First-principles data

DFT (r2SCAN) run on Ti6In2O [Fm-3m, No. 225] finished: Voigt–Reuss–Hill shear modulus = 59.05 GPa, Hill-averaged Young's modulus = 154.7 GPa, c11 = 171.5 GPa, c12 = 117.5 GPa, c44 = 98.91 GPa
DFT (PBEsol) run on In5AlAs2Sb4 [P3m1, No. 156] finished: Voigt–Reuss–Hill shear modulus = 21.84 GPa, Hill-averaged Young's modulus = 56.78 GPa, c11 = 79.17 GPa, c12 = 33.60 GPa, c13 = 27.75 GPa, c33 = 89.21 GPa